Crystal  Symmetry  Case  Functional  Remark  Formation energy with Fermi level in mid gap [eV]
Cd3BeSe4  P-43m  Se vacancy, in the growth that favours it most  r2SCAN+rVV10 with HSE06 band edges  -  0.97
silver indium gallium selenide Ag2InGaSe4  I-4  indium on the silver site, Wyckoff 2a (0, 0, 0), at the chemical potential limit that most favors the defect  r2SCAN+rVV10 with HSE06 band edges  further charges may be stable  0.44
spinel Y2MgS4  Fd-3m  Y on Mg's site, in the growth that favours it most  r2SCAN with HSE06 band edges  further charges may be stable  -0.71
KCu2NbSe4  Ama2  Se vacancy, site 4b at 0.25 0.29 0.49, in the growth that favours it most  r2SCAN+rVV10 with HSE06 band edges  further charges may be stable  2.76
lanthanum zinc arsenide LaZn3As3  Pnma  lanthanum interstitial, in the growth environment that most promotes this defect  r2SCAN with HSE06 band edges  further charges may be stable  3.11
C9H7AgN2  P21  O on N's site, site 2a at 0.02 0.51 0.29, in equilibrium with the phases into which the crystal would decompose  r2SCAN+rVV10 with HSE06 band edges  -  2.67
K2ThSeS2  C2/m  Pr on Th's site, in the growth that favours it most  r2SCAN+rVV10 with HSE06 band edges  -  0.06
orthorhombic BeSiN2  -  silicon on the beryllium site, in the growth environment that most promotes this defect  r2SCAN with HSE06 band edges  further charges may be stable  1.38
lanthanum molybdenum oxide La2MoO6  I41/acd  nitrogen at the oxygen position, Wyckoff position 32g (0.17, 0.08, 0.84), chemical potential limit giving the lowest defect formation energy  r2SCAN with HSE06 band edges  further charges may be stable  2.22
AgZnPO4  P21/c  silver interstitial, in the growth environment that most promotes this defect  r2SCAN with HSE06 band edges  -  0.67
SrGa2As2O7  R32  silicon at the gallium position, in the growth environment that most promotes this defect  r2SCAN with HSE06 band edges  further charges may be stable; The perfect crystal gains by a distortion that a defect or a carrier set off in another calculation, so it is probably unstable at 0 K, and these numbers are for the undistorted form  0.48
ZnPtF6  R-3  F vacancy, in the growth that favours it most  r2SCAN with HSE06 band edges  -  1.53
ordered Cd0.125Zn0.875Se  F-43m  lithium at the cadmium position, in the growth environment that most promotes this defect  r2SCAN with HSE06 band edges  -  -0.10
wurtzite MgTe  P63mc  Ni on Mg's site, in the growth that favours it most  r2SCAN+rVV10 with HSE06 band edges  -  1.05
KAu(IO3)4  C2  potassium vacancy, reservoirs: phases into which the host would decompose  r2SCAN with HSE06 band edges  further charges may be stable  0.73
Sr2Zr3O8  C2/m  Al on Zr's site, site 2a at 0 0 0, in the growth that favours it most  r2SCAN with HSE06 band edges  further charges may be stable  0.77